Calculations on Ti₂PtSiGe [Immm, #71] with HISS+SOC (remark: doubtful: it includes the strain energy of another functional's geometry) yield an energy per atom referenced to the Pmc21 atomic arrangement of -3.738 meV/atom.